Computed values

Compound & Symmetry & Method & Volume per atom [A^3/atom] \\
\hline
ordered Sn₀.₂₅Si₀.₇₅O₂ & P4̄, No. 81 & DFT (PBEsol) & 16.3 \\